Simulation summary

## Ca₂Ru₂O₇ (No. 46)
r²SCAN results
mean-field estimate of the ordering temperature: 488 K
Weiss constant θ: -547 K
bandwidth of spin-wave excitations: 131 meV

## BaCo(CO₃)₂ (No. 2)
r2SCAN+U results
mean-field estimate of the ordering temperature: 21 K
Weiss constant θ: -33 K
bandwidth of spin-wave excitations: 4.6 meV
highest magnon speed: 3.1 km s⁻¹

## TiNbZn (No. 42)
r²SCAN results
mean-field estimate of the ordering temperature: 270 K
Weiss constant θ: 266 K
bandwidth of spin-wave excitations: 510 meV

## VAu (No. 12)
r²SCAN results
remark: The state that began with all its spins parallel has moments of quite other sizes, and lies 33 meV per spin above this order in r2SCAN, which is far less than in the model. So its spins don't follow the model, and none of these values can be relied on
mean-field estimate of the ordering temperature: 862 K
Weiss constant θ: -1600 K
bandwidth of spin-wave excitations: 402 meV
highest magnon speed: 130 km s⁻¹

## Sr₂Ti₆O₁₃ (No. 12)
r²SCAN results
mean-field estimate of the ordering temperature: 175 K
Weiss constant θ: -68 K

## ZnCoFe4O8 (R3m)
r²SCAN results
mean-field estimate of the ordering temperature: 709 K
Weiss constant θ: -862 K
bandwidth of spin-wave excitations: 131 meV

## RhPdPt₂ (No. 166)
r²SCAN results
mean-field estimate of the ordering temperature: 665 K
Weiss constant θ: 624 K
bandwidth of spin-wave excitations: 845 meV

## CaCoF₅ (No. 12)
r2SCAN+U results
mean-field estimate of the ordering temperature: 272 K
Weiss constant θ: -285 K
bandwidth of spin-wave excitations: 35 meV
highest magnon speed: 20 km s⁻¹

## Hf₄Mn₂In₅ (No. 10)
r²SCAN results
mean-field estimate of the ordering temperature: 1090 K
Weiss constant θ: 1090 K
bandwidth of spin-wave excitations: 502 meV

## MoPd₁₂Ga₃ (No. 123)
r²SCAN results
mean-field estimate of the ordering temperature: 98 K
Weiss constant θ: 98 K
bandwidth of spin-wave excitations: 207 meV